{"compound": "CeNiRhAs2", "space_group": "P4/nmm", "method": "DFT (r2SCAN)", "max. atomic-sphere spin moment ms [μB]": 0.87}
{"compound": "ordered Ta₂.₅Nb₀.₅N₅", "space_group": "Amm2", "method": "PET-OMat-S (machine-learned potential)", "bulk modulus K [GPa]": 231}
{"compound": "Hf₅Te₄(100) [I4/m]/Ga₂O₃(011̄2) [R3̄c] contact", "method": "r2SCAN+rVV10 with HSE06 band edges", "remark": "this method failed a lab check: a barrier's change between two metals on one substrate", "ΦBn [eV]": 0.606, "ΦBp [eV]": 4.03}
{"compound": "K₁₆CoMo₇O₃₂", "space_group": "Pm", "method": "r2SCAN+U", "bulk modulus K [GPa]": 33}
{"compound": "W₂Ge₃", "space_group": "C2/m", "method": "DFT (PBEsol)", "cell volume per atom [Å³ per atom]": 17}
{"compound": "TaPd₃ contact to β-Ga₂O₃(010)", "method": "r2SCAN with HSE06 band edges", "remark": "this method failed its lab check", "ΦBn [eV]": 0.40, "ΦBp [eV]": 3.78}
{"compound": "Ba₃GaN₃", "space_group": "P6₃/m", "system": "600 K", "method": "DFT (r2SCAN)", "phonon frequency below which 50% of the heat is carried for a grain size of 100 nm [cm-1]": 44, "phonon frequency below which 90% of the heat is carried for a grain size of 100 nm [cm-1]": 215}
{"compound": "FeMoO₄Cl", "space_group": "P4/nmm", "method": "r2SCAN+U", "distance to the convex hull [meV per atom]": 0.0, "crystal density [g/cm3]": 3.51}